## Ta3W2 in I4/mmm, #139
r2SCAN-L results
unit cell volume (10 atoms): 172.3 Å³
volume per atom: 17.23 Å³

## NbCo in Pm-3m, #221
DFT-PBE results
unit cell volume: 29.50 Å³
number of atoms in the cell: 2
volume per atom: 14.75 Å³

## BaSm2O4 in Pnma
DFT-r2SCAN results
unit cell volume (Z = 4): 464.8 Å³
volume per atom: 16.60 Å³

## KCdSb in P4/nmm, #129
DFT-PBEsol results
unit cell volume: 186.8 Å³
number of atoms in the cell: 6

## Mg3Cd5S8 in R3m, #160
MACE-MPA-0 (machine-learned potential) results
unit cell volume (hexagonal axes): 1205 Å³
number of formula units Z: 3

## CaTl2SiSe4 in I-42m, #121
DFT-HSE06 results
unit cell volume: 458.9 Å³
number of formula units Z: 2

## YAg2Al2 in P4/nmm, #129
DFT-r2SCAN results
unit cell volume (10 atoms): 197.6 Å³

## 1T-PtSe2 in P-3m1
PBE+D3(BJ) results
unit cell volume (3 atoms): 59.32 Å³

## RuSe2 in Pa-3
DFT-r2SCAN results
unit cell volume: 212.9 Å³
number of atoms in the cell: 12
volume per atom: 17.74 Å³

## CuAlGeS4 in I-4, #82
r2SCAN+D4 results
unit cell volume (Z = 2): 276.5 Å³
volume per atom: 19.75 Å³

## Hg2OTe in I-42d, #122
DFT (LDA) results
unit cell volume (16 atoms): 380.9 Å³
volume per atom: 23.81 Å³

## Ba2LuSbS2 in I4/mmm, #139
r2SCAN+rVV10 results
unit cell volume (12 atoms): 367.1 Å³

## SnSi3 in R3m
SevenNet-0 (machine-learned potential) results
unit cell volume (hexagonal axes, 12 atoms): 281.4 Å³

## MgCu4O5 in P6_3mc, #186
SevenNet-l3i5 (machine-learned potential) results
remark: doubtful: it relaxed to a cell whose proportions differ from the given one's by over 8%
unit cell volume (Z = 2): 234.6 Å³
volume per atom: 11.73 Å³

## Cd5S2Se2Te in I4mm
PET-MAD-S 1.6 (machine-learned potential) results
unit cell volume: 463.2 Å³
number of formula units Z: 2
volume per atom: 23.16 Å³

## Sc2Co2GeSi in P4mm, #99
DFT-r2SCAN results
unit cell volume: 92.32 Å³
number of formula units Z: 1

## V3Ag in Pm-3n, #223
DFT-PBEsol results
unit cell volume (8 atoms): 111.2 Å³
volume per atom: 13.90 Å³

## Ti6Al2CO in P4/mnc, #128
DFT-r2SCAN results
unit cell volume (20 atoms): 282.0 Å³

## KAcRhO3 in C2/m, #12
DFT-r2SCAN results
unit cell volume: 402.2 Å³
number of formula units Z: 4

## YGa2 in P6/mmm
DFT-PBEsol results
unit cell volume: 60.55 Å³
number of atoms in the cell: 3
volume per atom: 20.18 Å³

## FeB2O4 in C222_1, #20
r2SCAN+U results
unit cell volume: 240.5 Å³
number of atoms in the cell: 28
volume per atom: 8.590 Å³

## aluminium phosphide (AlP) in P4_2/mnm, #136
DFT-r2SCAN results
unit cell volume: 172.0 Å³
number of formula units Z: 4

## Cs2InGaSe4 in C2, #5
DFT (LDA) results
unit cell volume: 528.3 Å³
number of formula units Z: 2

## Sb4Te3SeBr4 in P3m1, #156
optB86b-vdW results
unit cell volume: 386.6 Å³
number of atoms in the cell: 12

## Na2LaSbS4 in C2, #5
r2SCAN+rVV10 results
unit cell volume: 385.0 Å³
number of formula units Z: 2
volume per atom: 24.06 Å³

## GeSiC in Imm2, #44
WC results
unit cell volume (12 atoms): 170.7 Å³

## chalcopyrite copper gallium selenide
DFT-PBE results
unit cell volume: 365.1 Å³
number of atoms in the cell: 16
volume per atom: 22.82 Å³

## GaAl6As5Bi2 in R3m
GFN1-xTB (tight binding) results
unit cell volume (hexagonal axes, Z = 3): 1089 Å³

## cadmium(II) oxide (CdO) in Fm-3m, #225
SevenNet-0 (machine-learned potential) results
unit cell volume (Z = 4): 109.5 Å³

## CrNi2Ir in Pmm2, #25
DFT-r2SCAN results
unit cell volume: 48.00 Å³
number of formula units Z: 1

## PbSiGe2 in P-4m2, #115
DFT-PBEsol results
unit cell volume (4 atoms): 104.6 Å³
volume per atom: 26.15 Å³

## ZrSe2 in R-3m
PET-MAD-S 1.6+D3(BJ) (machine-learned potential) results
unit cell volume (hexagonal axes): 233.1 Å³
number of atoms in the cell: 9